At the GGA-PBEsol level, CaHf2Ir2 (I4/mmm) shows a room-temperature resistivity of 28.0 uOhm cm. At the HSE level, Y$_{4}$Ni$_{6}$TlInGe$_{8}$ (I$\bar{4}$2m, No. 121) shows a mean density of states in a window of roughly ±0.4 eV centred on E$_{F}$ of 0.294 states/eV per atom and an enthalpy of mixing ΔH$_{mix}$ from the P$\bar{4}$m2 end members Y$_{2}$Ni$_{3}$TlGe$_{4}$ and Y$_{2}$Ni$_{3}$InGe$_{4}$ of 0.271 meV per atom. According to r²SCAN, Mg$_{2}$InGa$_{6}$ (Immm, No. 71) has an interband imaginary permittivity ε″ at 0.5 eV of 69, an interband imaginary permittivity ε″ at 0.75 eV of 50, an interband imaginary permittivity ε″ at 1 eV of 52, an interband imaginary permittivity ε″ at 1.25 eV of 43, an interband imaginary permittivity ε″ at 1.5 eV of 44 and an interband imaginary permittivity ε″ at 2 eV of 37. At the HSE level, RaBa$_{3}$N$_{2}$F$_{2}$ (Cm, No. 8) shows a computed min. direct gap of 1.89 eV.